r²SCAN + SOC run on monoclinic Cu2O (P21/m) (remark: The undoped crystal's own electrons and holes change the coefficient by 10 μV/K or more up to 10²⁰ per cm³ at 300 K, up to 10²⁰ at 600 K and up to 10²¹ at 900 K, and the second set's often at heavier doping and lower temperature too. Those values, of which some even have their sign reversed, hang on the overlap, and on giving electrons and holes the same relaxation time. r2SCAN can close a real gap. HSE06 gives these bands a gap of 0.35 eV) finished: undoped Seebeck coefficient (third, 300 K) = 52 μV/K, undoped Seebeck coefficient (third, 600 K) = 65 μV/K, undoped Seebeck coefficient (third, 900 K) = 61 μV/K
DFT (r2SCAN) run on orthorhombic La2GeO2S3 (Pnma) finished: field gradient Vzz (La) = 8.99 ×10²¹ V/m², field gradient's asymmetry (La) = 0.08, quadrupole coupling size (La) = 44.8 MHz, highest NQR line (La) = 9.59 MHz, field gradient Vzz (Ge) = -9.09 ×10²¹ V/m², field gradient's asymmetry (Ge) = 0.08
r²SCAN+rVV10 run on triclinic C34H26 (P-1) finished: mean Bader charge (C) = -0.04 e, mean Bader charge (H) = 0.05 e
r²SCAN + SOC run on rhombohedral ordered Ga0.5Al0.5P (R3m), n-type conduction finished: highest power factor over relaxation time (300 K) = 13 ×10¹⁰ W/(m K² s), highest power factor over relaxation time (600 K) = 44 ×10¹⁰ W/(m K² s), highest power factor over relaxation time (900 K) = 90 ×10¹⁰ W/(m K² s)
DFT (r2SCAN) run on hexagonal YbZnSn (P63mc) finished: bulk modulus = 59 GPa
an independent-particle absorption spectrum (r²SCAN+U) run on monoclinic Mg4W2O9 (C2/c) finished: limiting solar efficiency of a film 100 nm thick = 8.3 %
DFT (r2SCAN) run on hexagonal Ti2Ga (P63/mmc) finished: density = 5.68 g/cm³, energy above competing phases = -6 meV/atom, cohesive energy = 4.53 eV/atom, states at Fermi level = 0.70 per eV per atom
DFT (r2SCAN) run on Ba2NbF8 (Cm), (130) surface, ending in F over F, from the bulk band edges finished: surface electron affinity = 3.72 eV
DFT (r2SCAN) run on trigonal AlSiP (P3m1), temp. 300 K finished: median free path (heat carriers) = 230 nm, median speed (heat carriers) = 4.4 km/s, median lifetime (heat carriers) = 52 ps
DFT (r2SCAN) run on triclinic SrFeN2 (P-1) finished: hole mass (at 14° from b) = 2.2 m_e, hole mass (at 11° from the normal to the bc plane) = 7.2 m_e, hole mass (at 11° from the normal to the ab plane) = 11 m_e
DFT (r2SCAN) run on monoclinic Mg13Mn (C2/m) finished: log moment slope with log volume = 0.37, hydrostatic bulk modulus = 39.4 GPa
hybrid DFT (HSE06) run on rhombohedral NaH3F4 (R-3c) finished: calculated least direct gap = 9.61 eV, calculated band gap with spin-orbit coupling = 9.61 eV
DFT (r2SCAN) run on Hf3N4 (Pnma), (201) surface (remark: perhaps lowered by a distortion) finished: surface energy = 1.82 J/m2
r²SCAN+U run on LiMnVF6 (P321) finished: isochoric specific heat at 298 K = 0.828 J/(g K)
DFT (r2SCAN) run on orthorhombic Cu2CdSiTe2Se2 (Fmm2) finished: rms displacement along one axis (Si, 0 K) = 4.9 pm, rms displacement along one axis (Si, 300 K) = 9.7 pm, rms displacement along one axis (Cu, 0 K) = 5.4 pm, rms displacement along one axis (Cu, 300 K) = 13.6 pm, rms displacement along one axis (Se, 0 K) = 4.3 pm, rms displacement along one axis (Se, 300 K) = 10.6 pm
DFT (r2SCAN) run on orthorhombic VSnSb (Fmmm) finished: largest spin moment within a sphere = 1.94 μB